orthorhombic Ba2O3Sc in Immm, No. 71, +1.5% strain along the [001] axis, no transverse cell relaxation by MACE-MPA-0 (machine-learned potential) → strain energy 1.812 meV atom⁻¹, σ (uniaxial, tension positive) 1.945 GPa
hexagonal germanium carbide in P63/mmc, No. 194, -3.6% strain along the [0001] axis, no transverse cell relaxation by DFT (LDA) → strain energy 3.485 meV atom⁻¹, σ (uniaxial, tension positive) -1.388 GPa
tetragonal CoGeMn2 in P4/mmm, No. 123, -1.5% (001) biaxial strain by MACE-MPA-0 (machine-learned potential) → strain energy 2.478 meV atom⁻¹, average in-plane stress (σ_xx + σ_yy)/2 (tensile > 0) -2.188 GPa
trigonal CSiSn in P-3m1, No. 164, +3% strain along the [1-100] axis, no transverse cell relaxation by DFT-HSE06 → strain energy 10.57 meV atom⁻¹, σ (uniaxial, tension positive) 6.167 GPa
orthorhombic magnesium metagermanate in Pbca, No. 61, -2.25% (001) biaxial strain, out-of-plane dimension fixed by PET-OMAD-S (machine-learned potential) → strain energy 10.31 meV atom⁻¹, average in-plane stress (σ_xx + σ_yy)/2 (tensile > 0) -6.821 GPa
orthorhombic Nb11Ru in Immm, No. 71, ε_[010] = +1.5%, uniaxial by MACE-MPA-0 (machine-learned potential) → strain energy 2.892 meV atom⁻¹, σ (uniaxial, tension positive) 3.468 GPa
tetragonal Fe2GePY in I4mm, No. 107, ε_[110] = +2.4%, uniaxial by MACE-MPA-0 (machine-learned potential) → strain energy 4.259 meV atom⁻¹, σ (uniaxial, tension positive) 3.844 GPa
rhombohedral Bi3S2SbTe4 in R3m, No. 160, -2.4% (0001) biaxial strain by MACE-MPA-0+D3(BJ) (machine-learned potential) → strain energy 7.015 meV atom⁻¹, average in-plane stress (σ_xx + σ_yy)/2 (tensile > 0) -1.570 GPa
cubic GeMnRhTi in F-43m, No. 216, -1.6% (001) biaxial strain by DFT-r2SCAN → strain energy 8.823 meV atom⁻¹, average in-plane stress (σ_xx + σ_yy)/2 (tensile > 0) -6.839 GPa
monoclinic NaSe4Ti in P21/c, No. 14, +1% (010) biaxial strain by DFT-r2SCAN → strain energy 0.845 meV atom⁻¹, average in-plane stress (σ_xx + σ_yy)/2 (tensile > 0) 0.545 GPa
monoclinic FeZn13 in C2/m, No. 12, +2.4% (001) biaxial strain by PET-OMat-S (machine-learned potential) → strain energy 6.396 meV atom⁻¹, average in-plane stress (σ_xx + σ_yy)/2 (tensile > 0) 2.794 GPa
monoclinic Mg3O8Si2Sn in C2/m, No. 12, -1% (100) biaxial strain by SevenNet-0 (machine-learned potential) → strain energy 1.255 meV atom⁻¹, average in-plane stress (σ_xx + σ_yy)/2 (tensile > 0) -1.589 GPa
Co8NiAg in P3m1, +3% biaxial strain in the (11-20) plane, other dimensions held by EAM (force field) → strain energy 22.82 meV atom⁻¹, average in-plane stress (σ_xx + σ_yy)/2 (tensile > 0) 9.646 GPa
tetradymite-type Sb2SeTe2, applied [1-100]–[0001] shear of +1.8% by vdW-DF3-opt2 → strain energy 0.779 meV atom⁻¹, shear stress component 0.436 GPa
rhombohedral O6Pb3Sn in R-3, No. 148, ε_[11-20] = +2%, uniaxial by DFT-PBEsol → strain energy 2.373 meV atom⁻¹, σ (uniaxial, tension positive) 2.668 GPa
tetragonal cesium uranate in I4/mmm, No. 139, +1.5% (001) biaxial strain by DFT-PBEsol → strain energy 4.071 meV atom⁻¹, average in-plane stress (σ_xx + σ_yy)/2 (tensile > 0) 2.107 GPa